DFT results

At the r²SCAN level, lithium dihydrogen phosphite in Pna21 shows a distance between the nearest hydrogen and oxygen atoms of 1.02 Å, a distance between the nearest hydrogen and phosphorus atoms of 1.40 Å, a distance between the nearest phosphorus and oxygen atoms of 1.50 Å and a distance between the nearest lithium and oxygen atoms of 1.92 Å.
At the r2SCAN+rVV10 shifted to the HSE06 gap level, Ca2SiTe4 in Pnma shows an a-axis refractive index at 589 nm of 2.69, a n_b(589 nm) of 2.63 and a RI at 589 nm (along c) of 2.76.
At the r²SCAN level, AgRuLa2 in P2/m shows a La 5d orbital occupancy per atom of 2.2, a mean energy of the filled lanthanum 5d states measured from the Fermi level of -2.08 eV, a La 4f orbital occupancy per atom of 0.2, a mean energy of the filled lanthanum 4f states measured from the Fermi level of -1.67 eV, a Ru 4d orbital occupancy per atom of 7.4 and a mean energy of the filled ruthenium 4d states measured from the Fermi level of -1.92 eV.
At the r2SCAN+rVV10 with HSE06 band edges level, the interface between Pt (001) and MgTiO3 (0001) (ilmenite type) shows a barrier height Φ_Bn of 2.86 eV.
At the r²SCAN level, a (100) slab of Cu2CaO3 in Pmmn (top layer Cu2CaO3, then Cu2CaO3, from the bulk band edges) shows an E_vac − E_CBM of 3.5 eV.
According to r2SCAN+rVV10, InSnSiN3 in Pnma has a ΔH_f of -0.5 eV per atom.
At the DD-RSH-CAM level, Cl substituting for O (ClO) in SrTe3O8 in P42/m (Wyckoff position 8k (0.19, 0.59, 0.19)) shows a (+1/−1) thermodynamic transition level above the valence band edge of 3.13 eV and a (+1/−1) thermodynamic transition level below the conduction band edge of 1.41 eV.
According to r²SCAN, Sm2Ti2O7 in P21 (remark: 4f moments left out) has a total magnetic moment per atom of 0.0 μB per atom.
According to HSE, Ni5ScSb in P4/mmm has a calculated bandgap of 0.0 eV.
At the r²SCAN level, BiGdSr2O6 in P21/c (remark: without LO-TO splitting) shows a maximum zone-center phonon frequency (no LO-TO splitting) of 648 cm⁻¹.
At the r²SCAN level, Os-189 Mossbauer data on OsCa3N3 in P63/m shows an isomer shift δ at the Os site referred to the iridium-189 source of -2.08 mm/s.
According to GGA-PBEsol, Rb3KSeSO6 in P3m1 has a ΔH_f of -1.7 eV per atom.